DFT results

formula & space group & method & conventional cell volume (hexagonal axes, 42 atoms) [Å³] \\
\hline
rhombohedral PbGe3Si2N8 & R-3m & MS0 & 428.4 \\